DFT results

AM05 gives intermetallic Cu₄Ag₂Al₉ in C2/m, #12 (uniaxial strain ε = +1.5% along [010]) a density of electronic states g(E) within roughly 0.4 eV on either side of the Fermi level of 0.320 states/eV per atom. r²SCAN gives CuBS2 in I-42d (+0.5% uniaxial strain along [110]) (remark: without LO-TO splitting) a maximum zone-center phonon frequency (no LO-TO splitting) of 654 cm-1. r²SCAN+U shifted to the HSE06 gap gives sodium manganese fluoride (Na₂MnF₅) in P2₁/c, #14 a direct optical absorption onset E_onset at 1 μm⁻¹ of 5.77 eV, a theoretical E_onset − Eg of 1.70 eV, a direct optical absorption onset E_onset at 10 μm⁻¹ of 6.86 eV, an α_dir(589 nm) of 0.00 per μm and an ideal PCE at 0.5 μm absorber thickness (direct transitions only) of 0.0 %. r²SCAN + SOC gives HfMnRhPt in I-4m2 a spin contribution to the magnetization of 0.86 T. r²SCAN+rVV10 gives trigonal ZrTe₂ (0001) on a SiO₂ (001) [I4̄2d] substrate (remark: this method failed a lab check: work of separation) a work of interfacial separation of 0.49 J m⁻². PBEsol gives monoclinic ZrO₂ (under 10 GPa) a minimum optical phonon frequency ω_min at the Γ point (imaginary modes negative) of 184.1 cm-1, a directionally averaged lattice thermal conductivity κL at room temperature of 16.11 W m-1 K-1 and a Tr(κL)/3 at room temperature with zero isotopic mass variance of 16.33 W m-1 K-1. When ZrO2 (monoclinic, P21/c) is measured, the thermal conductivity is 7.1 W/(m K) (ceramic, 298 K, undoped). r²SCAN gives CH₃NH₃PoI₃ in Pm, #6 a V/N of 21.4 Å³ per atom. r²SCAN gives MoZr on amorphous Al2O3 (remark: a learned potential made the glass) a separated-electrode WF of 3.387 eV and a work of separation W_sep without relaxation of 3.110 J m⁻².